- triclinic C16H11ClO (space group P1), +1% biaxial (001) strain at constant perpendicular cell length: r2SCAN+D3(BJ)-ATM hole effective mass mh* harmonically averaged over directions 2.895 m_e
- tetragonal AuLiCl2 (space group I-42d): r2SCAN+D3(BJ) hole effective mass mh* harmonically averaged over directions 3.160 m_e